{"compound": "stannite Cu2CdSnS4", "space_group": "I-42m", "method": "PBE", "volume of the conventional unit cell [Å³]": 354.9, "number of formula units Z": 2, "volume per atom [Å³]": 22.18}
{"compound": "PtAg3", "space_group": "Pm-3m", "method": "PBEsol", "unit-cell volume [Å³]": 64.41, "number of atoms in the cell": 4, "volume per atom [Å³]": 16.10}
{"compound": "RhAuSn₂", "space_group": "P3̄m1", "method": "BLYP", "unit-cell volume [Å³]": 91.30, "number of atoms in the cell": 4}
{"compound": "Mg₄La₄N₄SO₃", "space_group": "Cm", "method": "r2SCAN", "unit cell volume [Å³]": 559.5, "number of formula units Z": 2, "volume per atom [Å³]": 17.49}
{"compound": "α-tin tungstate", "method": "r2SCAN+rVV10", "unit cell volume (Z = 4) [Å³]": 325.0}
{"compound": "RbSb₂", "space_group": "C2/m", "method": "r2SCAN+rVV10", "unit cell volume (12 atoms) [Å³]": 447.2, "volume per atom [Å³]": 37.27}
{"compound": "LiW₂O₄I₂Br₃", "space_group": "P1̄", "method": "r2SCAN+rVV10", "unit cell volume [Å³]": 1119, "number of formula units Z": 4}
{"compound": "CuPt-type In₀.₅Al₀.₅P", "method": "PBEsol", "unit cell volume (hexagonal axes, 12 atoms) [Å³]": 273.7}